Simulation summary

formula; symmetry; system; theory; remark; result
tetragonal Cs4OsO4; No. 87; -; r2SCAN shifted to the HSE06 gap; -; "refractive index extrapolated to infinite wavelength 1.94; ε_inf 3.77; index of refraction at 589 nm 2.02; double refraction at long wavelengths 0.130; Δn at 589 nm 0.129; lowest photon energy with direct absorption coefficient α_dir ≥ 1 μm⁻¹ 2.86 eV"
tetragonal CaAu2Al2; No. 129; -; r²SCAN; -; "interband part of Im ε(ω) at a photon energy of 3 eV 5.6; interband part of Im ε(ω) at a photon energy of 5 eV 5.3"
tetragonal InGaN2; No. 122; -; r²SCAN; signs depend on the cell's orientation; "electrooptic constant r41 1.66 pm/V; electrooptic constant r63 1.47 pm/V"
trigonal Mg4Nb2O9; No. 165; -; Boltzmann equation in r2SCAN; -; "coherence fraction κC/(κP + κC) at 300 K from r2SCAN BTE calculations 8.29 %; κL,max/κL,min at 300 K (r2SCAN, BTE) 1.05; minimum over directions of the r2SCAN lattice thermal conductivity (LTC) at 300 K 7.40 W/m-K; average phonon linewidth-to-frequency ratio at 300 K from the Boltzmann transport equation with r2SCAN 1.77 %; BTE-calculated mean phonon thermal conductivity κph at 300 K using the r²SCAN functional 7.53 W/m-K"
orthorhombic germanous oxide; No. 29; Ge-site Ni, in the growth regime where the defect forms most readily; r2SCAN+rVV10 with HSE06 band edges; -; "defect formation energy at the valence band maximum (q = 0) 2.10 eV; defect formation energy at the valence band maximum (q = -1) 3.31 eV; defect formation energy at the valence band maximum (q = -2) 4.70 eV"
La5Y3O12; I212121; at 600 K; r²SCAN; -; "median phonon mean free path for heat conduction 43 nm; median group velocity of heat-carrying phonons 2.8 km/s; median heat-carrier lifetime 12 ps"
monoclinic Ca8MgCu2; No. 12; -; r²SCAN; -; "interband part of Im ε(ω) at a photon energy of 3 eV 2.7; interband part of Im ε(ω) at a photon energy of 5 eV 2.7"
rhombohedral CsTl(SeO4)2; No. 148; -; r²SCAN; -; "computed minimum vertical gap between the valence and conduction bands 2.85 eV; computed band gap with SOC 2.73 eV"
triclinic C30H28B2N2O4; No. 2; -; r2SCAN+rVV10; -; "Vzz at the B nucleus -1.57 ×10²¹ V/m²; boron electric field gradient (EFG) asymmetry parameter 0.51; modulus of the boron nuclear quadrupole coupling e²Qq/h 1.54 MHz; highest NQR transition frequency for B 0.804 MHz; Vzz at the N nucleus 3.07 ×10²¹ V/m²; nitrogen electric field gradient (EFG) asymmetry parameter 0.77"
orthorhombic MnCuZnGa; No. 47; -; r²SCAN; -; "average Bader volume per Mn atom 12.1 Å3; average Bader volume per Cu atom 13.5 Å3; average Bader volume per Zn atom 13.2 Å3; average Bader volume per Ga atom 15.0 Å3"
Sc5P4S; I4/mmm; at 6 GPa; GGA-PBEsol; -; cell volume per atom 17 Å^3/atom
tetragonal BaRh2GeP; No. 107; -; r²SCAN; -; electronic density of states at the Fermi level N(EF) 0.39 per eV per atom
tetragonal Pt9GaAl2; No. 123; -; r²SCAN; -; N(EF) with SOC 0.64 per eV per atom
tetragonal Rb2CrH5; No. 123; -; HISS; not the ground state; computed band-gap energy 4.0 eV
monoclinic InTeBr; No. 14; -; r2SCAN+rVV10; -; "average net Bader charge per In atom 0.99 e; average net Bader charge per Te atom -0.40 e; average net Bader charge per Br atom -0.59 e"
Sr2InSn; P4/mmm; -; r²SCAN; -; "Sr-4d N(EF) per eV per Sr atom 0.30; In-5s N(EF) per eV per In atom 0.042; In-5p N(EF) per eV per In atom 0.57; Sn-5s N(EF) per eV per Sn atom 0.035; Sn-5p N(EF) per eV per Sn atom 0.43"